First-principles data

a tetragonal ZrO₂(001)/orthorhombic Cs₂Se₃(010) junction was studied in r²SCAN+rVV10, where its separation work equals 0.463 J m-2, its minimum distance across the interface d_min equals 3.00 angstrom and its interface dipole potential equals 2.61 eV.
Within r²SCAN+rVV10, a rhombohedral CdCl₂(0001)/cubic AlAs(110) junction, fit 2 is found to have a separation work of 0.162 J m-2, a minimum distance across the interface d_min of 3.46 angstrom and an interface dipole potential of -0.0385 eV.
Within r²SCAN+rVV10, a hexagonal WN(101̄0)/cubic Rb₂Te(111) junction, fit 3 (remark: this method failed a lab check: work of separation) is found to have a separation work of 0.340 J m-2.
a cubic HfW₂(111)/orthorhombic Co₂Si(001) junction was studied in r²SCAN+rVV10, where its separation work equals 5.21 J m-2, its minimum distance across the interface d_min equals 2.34 angstrom and its contact potential difference (CPD) equals 0.17 eV.
a cubic YbHg(100)/cubic TaN(100) junction was studied in r²SCAN+rVV10, where its separation work equals 2.08 J m-2, its minimum distance across the interface d_min equals 2.34 angstrom and its contact potential difference (CPD) equals 0.102 eV.
I-42m NiSi3P4(102) on P-31m BaSb2O6(10-11) was studied in r²SCAN+rVV10, where its separation work equals 1.35 J m-2, its minimum distance across the interface d_min equals 1.58 angstrom and its interface dipole potential equals 0.19 eV.
Within r²SCAN+rVV10, a hexagonal TiB₂(0001)/trigonal CaCd₂As₂(0001) junction (remark: this method failed a lab check: work of separation) is found to have a separation work of 2.58 J m-2.
a cubic PrPt₂(111)/hexagonal Li₃As(0001) junction was studied in r²SCAN+rVV10 (remark: this method failed a lab check: work of separation), where its separation work equals 1.56 J m-2.
Within r²SCAN+rVV10, a cubic NaBr(100)/tetragonal AgIn₅Se₈(001) junction is found to have a separation work of 0.344 J m-2, a minimum distance across the interface d_min of 2.97 angstrom and an interface dipole potential of -0.139 eV.
the HfO₂(101) (tetragonal zirconia structure)–NiAl(110) interface was studied in r²SCAN+rVV10 (remark: this method failed a lab check: a work of adhesion's change between two substrates), where its ideal work of separation (W_sep) equals 1.01 J m-2, its effective work of adhesion min(W_sep, 2γ_metal) equals 1.01 J m-2 and its equilibrium wetting angle θeq equals 120 degrees.
Within r²SCAN+rVV10, Fm-3m Ni(111) on P-3m1 Pr2O3(0001) (remark: this method failed a lab check: work of separation) is found to have a separation work of 1.42 J m-2.
a cubic Sr₃SnO(100)/cubic Pb(100) junction was studied in r²SCAN+rVV10, where its separation work equals 1.37 J m-2, its minimum distance across the interface d_min equals 3.09 angstrom and its contact potential difference (CPD) equals -0.830 eV.